First-principles data

formula	space group	functional	result
Ba6RuSb2	Fm-3m	r²SCAN+rVV10	unit cell volume 1387 Å³; number of atoms in the cell 36
Cs₂Li₂Br₃Cl	P4mm	DFT (PBEsol)	cell volume V 249.4 Å³; number of formula units Z 1
Ga₃AlAs₃Sb	Pmm2	PET-OMat-S (machine-learned potential)	unit cell volume 201.5 Å³; number of atoms in the cell 8; volume per atom 25.19 Å³
RhPdPt2H	R3m	DFT (r2SCAN)	volume of the unit cell (hexagonal axes) 185.5 Å³; number of formula units Z 3
A15 Mo₃Sn	-	DFT (PBEsol)	unit cell volume 129.8 Å³; number of atoms in the cell 8; volume per atom 16.23 Å³
LiHf₂N₃	Immm	DFT (r2SCAN)	unit cell volume 135.7 Å³; number of formula units Z 2; volume per atom 11.31 Å³
CuAl4	I4/m	DFT (PBEsol)	volume of the unit cell (10 atoms) 151.3 Å³
Nb5SiAs2	I4/mcm	PET-MAD-S 1.6 (machine-learned potential)	unit-cell volume 520.7 Å³; number of formula units Z 4; volume per atom 16.27 Å³
Si₃Sb₄	P6₃/m	SevenNet-0 (machine-learned potential)	cell volume (Z = 2) 448.8 Å³; volume per atom 32.06 Å³
Cd3SeTe2	I-4m2	Stillinger-Weber (force field)	volume of the unit cell (12 atoms) 381.5 Å³
ZrPtSSe3	Cm	r²SCAN+D3(BJ)	cell volume (Z = 2) 276.8 Å³
Ba2HfOS3	Immm	MACE-MPA-0 (machine-learned potential)	unit-cell volume 341.5 Å³; number of atoms in the cell 14
Ni₅BeGe₃	P6₃/mcm	DFT (r2SCAN)	unit cell volume (Z = 2) 203.9 Å³
K3P	P63/mmc	r²SCAN+rVV10	unit-cell volume (Z = 2) 273.3 Å³
NbAuGaAl	Pmmm	DFT (r2SCAN)	unit cell volume (4 atoms) 64.56 Å³
Ti₃Mo₃C₅	Cm	PET-OMAD-S (machine-learned potential)	cell volume V 238.1 Å³; number of atoms in the cell 22
SrHfO₃	P4mm	DFT (r2SCAN)	conventional cell volume (Z = 1) 69.85 Å³
Nb₄BC	Fdd2	DFT (PBEsol)	volume of the conventional unit cell 676.6 Å³; number of atoms in the cell 48; volume per atom 14.10 Å³
KInBi3P	Pnma	DFT (r2SCAN)	cell volume 817.9 Å³; number of atoms in the cell 24; volume per atom 34.08 Å³
Cr2B	Fddd	DFT (r2SCAN)	volume of the conventional unit cell (48 atoms) 443.2 Å³
W₃Nb	Pmm2	SevenNet-0 (machine-learned potential)	volume of the unit cell (8 atoms) 134.2 Å³; volume per atom 16.78 Å³
Na3Lu4YAg2O10	R-3m	DFT (r2SCAN)	volume of the unit cell (hexagonal axes) 856.8 Å³; number of formula units Z 3
Cd₄Zn₂S₃Se₃	P3̄m1	DFT (PBE)	volume of the unit cell 249.2 Å³; number of formula units Z 1
A15 Nb₃Sn	Pm3̄n	DFT (r2SCAN)	unit cell volume (8 atoms) 149.2 Å³
Fe4Co3Ge	R-3m	DFT (PBE)	unit-cell volume (hexagonal axes) 280.1 Å³; number of atoms in the cell 24
MgCd3S2Se2	Cm	DFT (PBEsol)	unit cell volume 412.1 Å³; number of atoms in the cell 16; volume per atom 25.76 Å³
Ru₁₂Al₂Ga	I4/m	PET-OMat-S (machine-learned potential)	volume of the unit cell 417.8 Å³; number of atoms in the cell 30; volume per atom 13.93 Å³
Sn5S2Se3	C2/m	DFT (PBEsol)	volume of the conventional unit cell 504.3 Å³; number of formula units Z 2
BiCu₃O₄	P1	r²SCAN+rVV10	unit-cell volume (64 atoms) 854.4 Å³
ZnHgTi₂O₆	R3	hybrid DFT (HSE06)	unit-cell volume (hexagonal axes) 336.2 Å³; number of formula units Z 3
AgMg₃Zn₂	Amm2	hybrid DFT (HSE06)	unit cell volume (Z = 2) 218.3 Å³
PbGa	I4̄m2	MACE-MPA-0 (machine-learned potential)	cell volume V (Z = 2) 106.7 Å³